Computed values

1. oxygen substituted for phosphorus at the interface of In0.5Al0.5P grown on In0.5Ga0.5P(001), sheet concentration of 1.55×10¹⁴ atoms/cm²: hybrid DFT (HSE06) energy to transfer the dopant from the In0.5Ga0.5P interior to the interface -0.89 eV, energy to transfer the dopant from the In0.5Al0.5P interior to the interface -0.01 eV, E(dopant in In0.5Al0.5P) − E(dopant in In0.5Ga0.5P) -0.88 eV, band offset shift (In0.5Al0.5P − In0.5Ga0.5P) 0.00 eV
2. GeO2 on Ge(001) with N incorporated on Ge sites at the interface, sheet concentration of 1.55×10¹⁴ atoms/cm²: hybrid DFT (HSE06) (remark: another sort of site lies lower; an idealized interface; this method failed its lab check) segregation energy from bulk Ge -0.87 eV, upward shift of the GeO2 band edges relative to germanium caused by the dopant -0.03 eV